formula, symmetry, method, result
CsCl-type ruthenium monoaluminide, -, MACE-MPA-0 (machine-learned potential), cell volume 27.25 Å³; number of atoms in the cell 2; volume per atom 13.63 Å³
KLiNb2O6, R3, WC, "cell volume (hexagonal axes, 30 atoms) 460.4 Å³"
MgWS4, P2/c, LDA, cell volume (Z = 2) 233.5 Å³; volume per atom 19.46 Å³
wurtzite aluminium arsenide, -, r²SCAN+rVV10, cell volume (4 atoms) 90.93 Å³; volume per atom 22.73 Å³
AmP2O7, Pca2_1, r2SCAN, cell volume (Z = 8) 1254 Å³
AlCu3, P4/mmm, PBEsol, cell volume (Z = 1) 47.88 Å³
LaCd2SbO6, R-3, r2SCAN, cell volume (hexagonal axes) 444.3 Å³; number of formula units Z 3
In3Al2BP6, Cm, AM05, cell volume (24 atoms) 513.6 Å³